Calculations on W₂MoReS₈ [Pmm2, orthorhombic] with GFN1-xTB (tight binding) (remark: doubtful: it relaxed to a cell whose proportions differ from the given one's by over 8%) yield a volume of the unit cell (12 atoms) of 207.1 Å³ and a volume per atom of 17.25 Å³. Calculations on In₃Al₂N₂Sb₃ [R3m, rhombohedral] with MACE-MPA-0 (machine-learned potential) yield a volume of the unit cell (hexagonal axes) of 745.4 Å³ and a number of formula units Z of 3. Calculations on In6SnBi [P4/mmm] with DFT (r2SCAN) yield a volume of the unit cell (Z = 1) of 219.1 Å³ and a volume per atom of 27.39 Å³. Calculations on BaZrF₆ [Fm3̄m, cubic] with DFT (r2SCAN) yield a volume of the unit cell (32 atoms) of 786.2 Å³. Calculations on ScHfSi₂ [Amm2, orthorhombic] with DFT (r2SCAN) yield a volume of the unit cell (Z = 2) of 139.0 Å³. With DFT (PBEsol), we obtain for PbGe3Si6 [Imm2] a volume of the unit cell of 447.9 Å³ and a number of atoms in the cell of 20. With r2SCAN+rVV10, we obtain for ZrW₂O₇ [P2₁/c, monoclinic] a volume of the unit cell (Z = 8) of 904.0 Å³. Calculations on KBaGaTeO₆ [F4̄3m, cubic] with DFT (r2SCAN) yield a volume of the unit cell of 497.6 Å³ and a number of atoms in the cell of 40.